Computed values

We ran linear response in r2SCAN on Ti3Rh3SiP2 (P-62m) (spin-orbit: if heavy) and found that its total EPC strength is 0.70. We ran linear response in r2SCAN on orthorhombic NbTi₂O (Cmmm, #65) (spin-orbit: if heavy) and found that its total EPC strength is 0.26.